First-principles data

Task: estimate the r²SCAN result for Rh4ThB4 (space group P4_2/nmc, tetragonal).
Answer: E_above_hull 46 meV per atom, cohesive energy Ec 6.46 eV/atom, total density of states (TDOS) at EF 0.35 per eV per atom, γ_bare 7.38 mJ/(mol K²), theoretical density 10.51 g cm⁻³ and formation energy per atom including spin-orbit coupling -0.630 eV/atom

Task: estimate the r²SCAN result for AgPdSc (space group Cmcm, orthorhombic).
Answer: E_above_hull 8 meV per atom, cohesive energy Ec 4.27 eV/atom, total density of states (TDOS) at EF 0.51 per eV per atom, γ_bare 3.63 mJ/(mol K²) and theoretical density 8.21 g cm⁻³

Q: What does r²SCAN give for KCdC2O6 (space group C2/c, monoclinic)?
A: The E_above_hull is 78 meV per atom, the cohesive energy Ec is 4.89 eV/atom, the total density of states (TDOS) at EF is 0.28 per eV per atom, the γ_bare is 6.6 mJ/(mol K²) and the theoretical density is 3.26 g cm⁻³.

Task: estimate the r²SCAN result for Al2Au10Ca (space group Fmmm, orthorhombic).
Answer: E_above_hull 11 meV per atom, cohesive energy Ec 3.70 eV/atom, total density of states (TDOS) at EF 0.28 per eV per atom, γ_bare 8.6 mJ/(mol K²), theoretical density 14.03 g cm⁻³ and formation energy per atom including spin-orbit coupling -0.361 eV/atom

Task: estimate the r²SCAN result for Al4Ni2YLa (space group Amm2, orthorhombic).
Answer: E_above_hull 24 meV per atom, cohesive energy Ec 4.59 eV/atom, total density of states (TDOS) at EF 0.47 per eV per atom, γ_bare 8.80 mJ/(mol K²) and theoretical density 4.99 g cm⁻³

Q: What does r²SCAN give for CrFe4Al3 (space group P4/mmm)?
A: The E_above_hull is 160 meV per atom, the cohesive energy Ec is 4.18 eV/atom, the total density of states (TDOS) at EF is 0.61 per eV per atom, the γ_bare is 11.52 mJ/(mol K²) and the theoretical density is 6.07 g cm⁻³.

Q: What does r²SCAN give for Ir3Ge4 (space group Pnma, orthorhombic)?
A: The E_above_hull is 54 meV per atom, the cohesive energy Ec is 5.56 eV/atom, the total density of states (TDOS) at EF is 0.12 per eV per atom, the γ_bare is 2.03 mJ/(mol K²), the theoretical density is 12.89 g cm⁻³ and the formation energy per atom including spin-orbit coupling is -0.266 eV/atom.

Q: What does r²SCAN give for Co2Y2SiC (space group Immm, orthorhombic)?
A: The E_above_hull is 0.0 meV per atom, the cohesive energy Ec is 5.54 eV/atom, the total density of states (TDOS) at EF is 0.18 per eV per atom, the γ_bare is 2.58 mJ/(mol K²) and the theoretical density is 5.63 g cm⁻³.

Task: estimate the r²SCAN result for FeNi (space group Fd-3m).
Answer: E_above_hull 98 meV per atom, cohesive energy Ec 4.67 eV/atom, total density of states (TDOS) at EF 0.83 per eV per atom, γ_bare 3.92 mJ/(mol K²) and theoretical density 8.49 g cm⁻³
Measurements on FeNi (tetrataenite, P4/mmm) find a density of 8.275 g/cm³ (calculated from cell).

Q: What does r²SCAN give for Zn2PtPd (space group P4/mmm, tetragonal)?
A: The E_above_hull is 9 meV per atom, the cohesive energy Ec is 3.80 eV/atom, the total density of states (TDOS) at EF is 0.19 per eV per atom, the γ_bare is 1.80 mJ/(mol K²), the theoretical density is 12.8 g cm⁻³ and the formation energy per atom including spin-orbit coupling is -0.599 eV/atom.

Q: What does r²SCAN give for Ga4Mg5 (space group C2/m, monoclinic)?
A: The E_above_hull is 35 meV per atom, the cohesive energy Ec is 2.34 eV/atom, the total density of states (TDOS) at EF is 0.38 per eV per atom, the γ_bare is 8.10 mJ/(mol K²) and the theoretical density is 3.69 g cm⁻³.

Q: What does r²SCAN give for AlInAu2 (space group R-3m, rhombohedral)?
A: The E_above_hull is 111 meV per atom, the cohesive energy Ec is 3.44 eV/atom, the total density of states (TDOS) at EF is 0.33 per eV per atom, the γ_bare is 3.16 mJ/(mol K²), the theoretical density is 11.53 g cm⁻³ and the formation energy per atom including spin-orbit coupling is -0.236 eV/atom.

Task: estimate the r²SCAN result for Ga5Pt2Ca (space group Immm, orthorhombic).
Answer: E_above_hull 48 meV per atom, cohesive energy Ec 4.12 eV/atom, total density of states (TDOS) at EF 0.25 per eV per atom, γ_bare 4.72 mJ/(mol K²), theoretical density 8.90 g cm⁻³ and formation energy per atom including spin-orbit coupling -0.652 eV/atom

Task: estimate the r²SCAN result for Ba2Pt6ZnP (space group R-3m).
Answer: E_above_hull 41 meV per atom, cohesive energy Ec 5.10 eV/atom, total density of states (TDOS) at EF 0.52 per eV per atom, γ_bare 12.1 mJ/(mol K²), theoretical density 12.12 g cm⁻³ and formation energy per atom including spin-orbit coupling -0.761 eV/atom

Task: estimate the r²SCAN result for Al4NiBa (space group Cmcm, orthorhombic).
Answer: E_above_hull 177 meV per atom, cohesive energy Ec 3.77 eV/atom, total density of states (TDOS) at EF 0.35 per eV per atom, γ_bare 5.04 mJ/(mol K²) and theoretical density 4.17 g cm⁻³

Task: estimate the r²SCAN result for Ca3Zn9Si2 (space group Immm).
Answer: E_above_hull 126 meV per atom, cohesive energy Ec 2.29 eV/atom, total density of states (TDOS) at EF 0.37 per eV per atom, γ_bare 12.2 mJ/(mol K²) and theoretical density 5.06 g cm⁻³